| Crystal | Space group | Theory | Result |
|---|---|---|---|
| HfW2NbC4 | Pmm2, #25 | PBE | unit cell volume (8 atoms) 91.13 Å³; volume per atom 11.39 Å³ |
| InGa3N4 | P6_3mc, #186 | r²SCAN | conventional cell volume 197.9 Å³; number of atoms in the cell 16 |
| Ag3Cu3Sn2 | Pmm2 | PBE | cell volume 137.2 Å³; number of formula units Z 1 |
| YAlO3 | R-3c, #167 | PBEsol | volume of the conventional unit cell (hexagonal axes) 302.7 Å³; number of formula units Z 6; volume per atom 10.09 Å³ |
| Zn2SSe | C2, #5 | Stillinger-Weber (force field) | volume of the conventional unit cell 171.9 Å³; number of atoms in the cell 8 |
| VSnO4 | I4_1md, #109 | HSEsol | volume of the unit cell (Z = 4) 255.0 Å³ |
| Ag12Sn3Sb | Pmm2, #25 | MACE-MPA-0 (machine-learned potential) | unit cell volume (Z = 1) 313.9 Å³ |
| Y3TaSe7 | Cmcm, #63 | BEEF-vdW | unit-cell volume (44 atoms) 1198 Å³; volume per atom 27.22 Å³ |
| CaSb2Te4 | R-3m | r2SCAN+rVV10 | unit cell volume (hexagonal axes) 691.3 Å³; number of formula units Z 3 |
| CdS2O7 | P-1, #2 | PBEsol | volume of the unit cell 313.6 Å³; number of atoms in the cell 20 |
| Al3PAs2 | P6_3mc, #186 | PET-OMat-S+D3(BJ) (machine-learned potential) | unit-cell volume (12 atoms) 262.7 Å³; volume per atom 21.90 Å³ |
| bcc Fe | - | r²SCAN | unit cell volume (2 atoms) 23.45 Å³; volume per atom 11.72 Å³ |
| Hf3Mo4N7 | C2/m | PBEsol | volume of the conventional unit cell 297.3 Å³; number of atoms in the cell 28 |
| Li3Cu5 | P3m1, #156 | PET-OMat-S (machine-learned potential) | unit cell volume 101.0 Å³; number of atoms in the cell 8; volume per atom 12.63 Å³ |
| InB5N6 | P-6m2 | PBE+D3(BJ) | unit-cell volume (Z = 1) 137.1 Å³ |
| BaBeO2 | I-42d, #122 | r²SCAN | unit cell volume 201.9 Å³; number of formula units Z 4 |
| Sb4(AsO4)(PO4)3 | Cm, #8 | vdW-DF-cx | volume of the unit cell 662.9 Å³; number of formula units Z 2 |
| MnPO4·6H2O | P1 | r²SCAN | unit cell volume (24 atoms) 190.6 Å³ |
| In4BiSb2Se | I-42m | BEEF-vdW | unit cell volume 613.7 Å³; number of atoms in the cell 16 |
| L21 Ru2VGa | - | r²SCAN | cell volume V (16 atoms) 213.1 Å³; volume per atom 13.32 Å³ |
| Y6NiI10 | P-1, #2 | PBE | conventional cell volume 657.4 Å³; number of atoms in the cell 17 |
| cubic BaVO3 | - | PET-OMat-S (machine-learned potential) | conventional cell volume (Z = 1) 64.37 Å³ |
| Ga3AsSb2 | I-4m2, #119 | AM05 | cell volume V (12 atoms) 326.1 Å³ |
| L21 Ni2VGa | - | r²SCAN | cell volume (Z = 4) 190.2 Å³; volume per atom 11.89 Å³ |
| ScTaC2 | P6_3/mmc, #194 | r²SCAN | unit cell volume 93.44 Å³; number of formula units Z 2 |
| NaBiSnS3 | P2_1/m, #11 | r2SCAN+rVV10 | cell volume V (Z = 2) 301.1 Å³ |
| Li3LuBi2 | P-3m1, #164 | PBEsol | volume of the conventional unit cell (6 atoms) 128.4 Å³ |
| BeAg2SnTe3S | P1, #1 | PBEsol | volume of the conventional unit cell 215.2 Å³; number of formula units Z 1 |
| rutile-type FeF2 | - | r²SCAN | unit cell volume 72.06 Å³; number of formula units Z 2; volume per atom 12.01 Å³ |
| La5Lu3Sb8 | R-3m, #166 | r²SCAN | unit-cell volume (hexagonal axes, Z = 3) 1565 Å³ |
| AgGe3Te4 | Pm | r²SCAN | unit cell volume (8 atoms) 211.8 Å³ |
| ScAl3N4 | P3m1, #156 | SevenNet-0+D3(BJ) (machine-learned potential) | volume of the conventional unit cell 90.38 Å³; number of formula units Z 1 |